First-principles data

Compound & Space group & Case & Method & Remark & Result \\
\hline
hexagonal Hf (10-10) on top of cubic BN (110) & - & - & r²SCAN+rVV10 & this method failed a lab check: work of separation & work of interfacial separation 2.62 J m⁻² \\
Mn2CoRh & Imm2 & - & r²SCAN+SOC & - & μ_orb of Co (spins ∥ a) 0.053 Bohr magnetons; orbital magnetic moment of cobalt with spins along c 0.050 Bohr magnetons \\
Au2Pd9Nb & P4/mmm & - & r2SCAN & - & calculated band-gap energy 0.00 eV \\
Ba8Ge2P & C2/m & - & r2SCAN & - & nearest-neighbour Ba–P distance 3.27 angstrom; nearest-neighbour Ba–Ge distance 3.38 angstrom \\
tausonite (TiSrO3) & - & 1s core orbital of oxygen, reference: IrO2, in space group 136 & r2SCAN & - & core-level binding energy referenced to the VBM 527.76 eV; core-level ΔE_b -2.24 eV; initial-state BE shift -3.38 eV; final-state contribution to the CLS 1.14 eV \\
Au2Nb3 & I4/mmm & - & r2SCAN & - & optical reflectivity R at 450 nm 52 %; optical reflectivity R at 550 nm 60 %; optical reflectivity R at 633 nm 65 %; optical reflectivity R at 650 nm 66 % \\
Ca3TaO6 & C2/m & +1.5% biaxial strain in the (100) plane & r2SCAN & - & a-axis length 9.886 angstrom; b lattice parameter 5.911 angstrom; unit-cell edge length c 5.795 angstrom; density 4.746 g cm⁻³; avg. NN distance r_NN 2.094 angstrom; minimum first-shell distance around Ca 2.318 angstrom \\
NiAgCsCl6 & P312 & - & HSE06 & - & largest magnitude of the magnetisation integrated over one Ni-centred atomic sphere 1.69 Bohr magnetons; largest magnitude of the magnetisation integrated over one Ag-centred atomic sphere 0.63 Bohr magnetons; largest magnitude of the magnetisation integrated over one Cl-centred atomic sphere 0.23 Bohr magnetons \\
Zn3S2Se & R3m & biaxially strained by +4.5% in the (0001) plane & optPBE-vdW & - & energy difference ΔE with respect to the unstrained lattice 31.56 meV/atom; direction-averaged in-plane stress σ_ip (positive for tension) 4.962 GPa \\
C14H16F2N2O3 & P-1 & - & r2SCAN & - & non-SOC r2SCAN band gap 3.62 eV \\
BaMnTeO6 & P312 & - & r²SCAN+U & - & average Ba Bader charge 1.71 e; average Mn Bader charge 2.02 e; average Te Bader charge 3.40 e; average O Bader charge -1.19 e \\
ZrTaCo2 & Amm2 & - & r2SCAN & - & Ta quadrupolar coupling constant C_Q (absolute value) 360 MHz; highest nuclear quadrupole resonance frequency of tantalum 77.0 MHz \\
Sc3Bi2S & Immm & - & PBEsol & - & modulus of rigidity 39 GPa; Young's modulus 99 GPa \\
Sn3Na4GeP4 & R3m & (10-17) slab & r²SCAN+rVV10 & may be polar & surface energy 0.70 J m⁻² \\
Zn2Al2S5 & P21 & - & r2SCAN & - & largest component of the Pockels tensor 1.29 pm/V; largest product of the cubed refractive index and the Pockels coefficient 14.0 pm/V; highest n³r normalized by the relative permittivity in the field direction 1.79 pm/V \\
Ca3Cu7Al2 & R-3m & - & r2SCAN & metallic, and in good metals electrons carry most of the heat & Pugh's ratio B/G 2.63; speed of sound (longitudinal) 4.83 km/s; v_t 2.43 km/s; average elastic wave velocity v_m 2.72 km/s; Debye temp. 318 K; minimum lattice thermal conductivity 0.83 W/(m K) \\
TlN2H6Cl & C2/c & - & r²SCAN+rVV10 & - & energy offset between the first and second valence bands 0.24 eV \\
USrRbBr6 & P-31c & - & r²SCAN+U & - & U magnetic moment 2.79 Bohr magnetons \\
D03 Fe3Ge & - & (111) slab, terminated by half a layer of Ge, with Fe beneath & r2SCAN & - & outward displacement of the outermost Ge atoms relative to the slab centre -0.15 angstrom \\
GaNb5Ge2 & I4/mcm & - & r2SCAN & - & Fermi-level DOS projected onto Nb 4d orbitals (per eV per Nb atom) 0.37; Fermi-level DOS projected onto Ga 4s orbitals (per eV per Ga atom) 0.007; Fermi-level DOS projected onto Ga 4p orbitals (per eV per Ga atom) 0.042; Fermi-level DOS projected onto Ge 4s orbitals (per eV per Ge atom) 0.005; Fermi-level DOS projected onto Ge 4p orbitals (per eV per Ge atom) 0.067 \\
Al2SrSe4 & Cccm & conduction electrons & r²SCAN+SOC & - & thermoelectric power (TEP) at 900 K with doping of 1e+18 per cubic centimetre -681 uV/K; thermoelectric power (TEP) at 900 K with doping of 1e+19 per cubic centimetre -484 uV/K; thermoelectric power (TEP) at 900 K with doping of 1e+20 per cubic centimetre -292 uV/K; thermoelectric power (TEP) at 900 K with doping of 1e+21 per cubic centimetre -124 uV/K \\
C12H24MnN6O8 & P-1 & - & r²SCAN+rVV10 & - & distance to the convex hull 132 meV/atom; atomisation energy per atom 4.51 eV atom⁻¹; density 1.59 g cm⁻³ \\
WTiZr2N4 & C2/m & biaxially strained by -0.5% in the (100) plane & r2SCAN & - & density of states within about 0.2 eV of the Fermi energy 0.279 states/eV per atom; energy difference ΔE with respect to the unstrained lattice 0.915 meV/atom; direction-averaged in-plane stress σ_ip (positive for tension) -2.398 GPa \\
Bi2TaTi8 & C2/m & - & r2SCAN & - & modulus of rigidity 54.6 GPa; Young's modulus 141 GPa; Poisson's ratio (μ) 0.29; density 7.99 g cm⁻³; bulk modulus −V(∂P/∂V) 111 GPa; universal anisotropy factor A_U 0.72 \\
Pm-3n V3Sb(110) on F-43m CdS(110) & - & - & r²SCAN+rVV10 with HSE06 band edges & this method failed a lab check: a barrier's change between two metals on one substrate & n-type Schottky barrier 0.38 eV; p-type Schottky barrier 1.73 eV \\
Au7Ag4Pd & P-1 & - & r2SCAN & - & elastic modulus c45 -1.1 GPa; elastic modulus c46 12.1 GPa; elastic modulus c56 -0.5 GPa \\
SrNi2Bi2 & I4/mmm & - & r2SCAN & - & volume 23.5 Å3/atom \\
NaHAt & P-1 & - & r²SCAN+rVV10 & - & main component V_zz of the EFG tensor at Na 0.16 ×10²¹ V/m²; EFG asymmetry parameter η at the Na site 0.52; Na quadrupolar coupling constant C_Q (absolute value) 0.402 MHz; highest nuclear quadrupole resonance frequency of sodium 0.210 MHz; main component V_zz of the EFG tensor at H 3.18 ×10²¹ V/m²; EFG asymmetry parameter η at the H site 0.00 \\
Mo6DyS8 Chevrel phase & - & - & r2SCAN & - & bulk modulus 97 GPa \\
CaCs2At2Cl2 & I4/mmm & - & r²SCAN+rVV10 & - & main component V_zz of the EFG tensor at Cs 1.71 ×10²¹ V/m²; EFG asymmetry parameter η at the Cs site 0.00; Cs quadrupolar coupling constant C_Q (absolute value) 0.142 MHz; highest nuclear quadrupole resonance frequency of cesium 0.030 MHz; main component V_zz of the EFG tensor at Ca 0.85 ×10²¹ V/m²; EFG asymmetry parameter η at the Ca site 0.00 \\
C10H4Br4N2 & Cc & at 4 GPa & rVV10 & - & effective mass of electrons 2.19 m0 \\
MgCdSe2 & R3m & - & r²SCAN+rVV10 & - & elastic modulus c11 78.4 GPa; elastic modulus c12 41.7 GPa; elastic modulus c13 36.6 GPa; elastic modulus c33 82.2 GPa; elastic modulus c44 13.5 GPa; elastic modulus c14 -6.9 GPa \\